Simulation summary

We ran DFT (r2SCAN) on GeO2 (space group Pna21) (remark: signs depend on the cell's orientation) and found that its piezo coefficient d15 is -9.0 pC/N, its piezo coefficient d24 is -5.1 pC/N, its piezo coefficient d31 is 5.2 pC/N, its piezo coefficient d32 is -8.2 pC/N and its piezo coefficient d33 is 8.7 pC/N.